[r2SCAN+rVV10] LiAuS2 in P42/mmc: average volume per atom = 19.9 Å^3/atom
[r2SCAN] orthorhombic BaSiO3: net spin moment = 0.00 μB/atom
[LDA] Ni3Pd3Ge2As in P-62m: net spin moment = 0.00 μB/atom
[r2SCAN+U] Fe2O(PO4) in I4_1md: net spin moment = 0.00 μB/atom
[CHGNet 0.3.0 (machine-learned potential)] AlB2-type NbB2 in P6/mmm (remark: without LO-TO splitting): top zone-centre optical mode = 497 cm-1
[r2SCAN] ordered Rb0.5Na0.5SiH3 in Cm: net spin moment = 0.00 μB/atom
[r2SCAN] AlB2 in P6/mmm: crystal density = 3.17 g/cm³, total DOS at the Fermi energy = 0.12 per eV per atom [experiment: density 3.1 g/cm³ (hexagonal)]
[r2SCAN+U] K2Mn3F12 in R-3m: computed bandgap = 1.70 eV